According to HISS, In2 La5 N2 Sc1 [I4/mmm] (remark: doubtful: the cell and its end members may not have kept one structure) has an excess enthalpy over a mechanical mixture of Pm3̄m Sc₃InN and Pm3̄m La₃InN of 37.97 meV/atom.